DFT results

DFT-r2SCAN predicts that TiNb2Ga (P4/mmm) has an average net Bader charge per Ti atom of 1.07 e, an average net Bader charge per Nb atom of 0.03 e and an average net Bader charge per Ga atom of -1.13 e.
DFT-r2SCAN predicts that Ag3SF (P21/c) has a first-neighbor distance r(Ag–F) of 2.21 Å and a first-neighbor distance r(Ag–S) of 2.46 Å.
r2SCAN+rVV10 gives RbIrTe2 (R-3m, #166) a DOS effective mass md* of the conduction band of 0.93 mₑ, a conduction band effective density of states Nc at 300 K of 2.3e+19 cm^-3, an energy separation to the next conduction band of 1.14 eV, a hole mass of 1.1 mₑ, a hole density-of-states effective mass of 6.0 mₑ and a valence band effective density of states Nv at 300 K of 3.7e+20 cm^-3.
DFT-HSE06 predicts that a Ge_Si-Sb_Si pair in Si has a total spin moment for q = +1 of 0 Bohr magnetons.
DFT-r2SCAN gives Hf2CSb (R-3m, #166) an average Bader volume of Hf of 13.6 Å³, an average Bader volume of C of 14.9 Å³ and an average Bader volume of Sb of 28.4 Å³.
r2SCAN+rVV10 predicts that the (111) surface of Cs2NaSbBr6 (Fm-3m, #225) has a specific surface energy of 0.24 J m⁻².
DFT-r2SCAN gives VW2B2 (P4/mbm) a bare Drude plasma energy of 4.79 eV, a minimum unscreened plasma energy over polarizations of 3.51 eV, a solar absorptance at zero transmittance of 39 %, a daylight transmission at 10 nm thickness of 17 %, a spectral width of the hyperbolic regime of 0.00 eV and a mean interband ε″ (800–2500 nm) of 48.
DFT-r2SCAN predicts that Sc11Ni4Cu9 (Cmmm, #65) has an average net Bader charge per Sc atom of 1.48 e, an average net Bader charge per Ni atom of -1.33 e and an average net Bader charge per Cu atom of -1.22 e.
DFT-HSE06 predicts that FeAmO3 (Pnma, #62) has a maximum absolute local magnetic moment on Am (atomic-sphere integration) of 5.44 Bohr magnetons and a maximum absolute local magnetic moment on Fe (atomic-sphere integration) of 3.98 Bohr magnetons.
r2SCAN+rVV10 predicts that Rh(001) on IrO2(100) (rutile structure) has an ideal work of separation of 3.40 J m⁻², an adhesion energy Wad (capped at twice the metal's surface energy) of 3.40 J m⁻², a contact angle (CA) of 84 degrees and an interface spacing of 1.56 Å.
SevenNet-l3i5 (machine-learned potential) predicts that SnGeSi (P3m1, #156) (+1% biaxial strain in the (0001) plane) has a lowest Γ-point phonon frequency excluding acoustic modes (imaginary reported as negative) of 48.74 1/cm.
DFT-PBEsol predicts that RuPt3 (Pmmm, #47) has an E_form of 0.01 eV/atom.